Compound & Symmetry & Functional & Result & experiment \\
\hline
BaLa$_4$Cu$_4$FeO$_{13}$ & P4/m & DFT (r2SCAN) & shear modulus 69 GPa; elastic modulus (E) 178 GPa & - \\
Na$_2$ZnSi$_2$O$_6$ & C2/c & DFT (r2SCAN) & shear modulus 33.8 GPa; elastic modulus (E) 88.4 GPa; Poisson ratio 0.31; density 3.03 g cm⁻³; K 73.8 GPa; A^U 0.91 & Na2ZnSi2O6 (zinc chkalovite, Fdd2): density = 3.1 g/cm³ \\
Pd$_6$BiSb$_2$ & P$\bar{6}$2m & DFT (r2SCAN) & shear modulus 20.3 GPa; elastic modulus (E) 57.9 GPa; Poisson ratio 0.42; density 11.3 g cm⁻³; K 122 GPa; A^U 0.34 & - \\
K$_2$Mo$_2$O$_7$ & P$\bar{1}$ & DFT (r2SCAN) & shear modulus 16 GPa; elastic modulus (E) 41 GPa & - \\
La$_2$RhPt$_7$P & Amm2 & DFT (r2SCAN) & shear modulus 64.7 GPa; elastic modulus (E) 173 GPa; Poisson ratio 0.34; density 14.6 g cm⁻³; K 176 GPa; A^U 0.16 & - \\
crichtonite-type BaMn$_3$Ti$_{18}$O$_{38}$ & - & r2SCAN+U & shear modulus 84 GPa; elastic modulus (E) 218 GPa & - \\
Ag2MgF5 & Pbcn & DFT (r2SCAN) & shear modulus 11.0 GPa; elastic modulus (E) 30.0 GPa; Poisson ratio 0.37; density 4.89 g cm⁻³; K 32.1 GPa; A^U 3.2 & - \\
WMo & Fd-3m & DFT (r2SCAN) & shear modulus 142 GPa; elastic modulus (E) 367 GPa; Poisson ratio 0.29; density 14.7 g cm⁻³; K 297 GPa; A^U 0.13 & - \\
VWO4 & P-1 & r2SCAN+U & shear modulus 93.5 GPa; elastic modulus (E) 246 GPa; Poisson ratio 0.31; density 7.61 g cm⁻³; K 219 GPa; A^U 0.45 & - \\
Sr$_2$IrAgC & P4/mmm & DFT (r2SCAN) & shear modulus 35.8 GPa; elastic modulus (E) 91.8 GPa; Poisson ratio 0.28; density 6.92 g cm⁻³; K 61.5 GPa; A^U 4.3 & - \\
Nb$_3$AlC$_2$ & P6$_3$/mmc & DFT (r2SCAN) & shear modulus 149 GPa; elastic modulus (E) 362 GPa; Poisson ratio 0.22; density 6.79 g cm⁻³; K 213 GPa; A^U 0.06 & - \\
WTeS & P$\bar{3}$m1 & r2SCAN+D4 & shear modulus 34 GPa; elastic modulus (E) 83 GPa & - \\
ZnTeO$_4$ & P2/c & DFT (r2SCAN) & shear modulus 67 GPa; elastic modulus (E) 175 GPa & - \\